DFT results

B2 ZrRu (Pm-3m, No. 221) by r²SCAN => S_vib at 50 K 3.6 J/(mol K), S_vib at 100 K 17.8 J/(mol K), S_vib at 200 K 44.2 J/(mol K), S_vib at 298 K 62.4 J/(mol K), S_vib at 600 K 96.0 J/(mol K), S_vib at 1000 K 121.4 J/(mol K)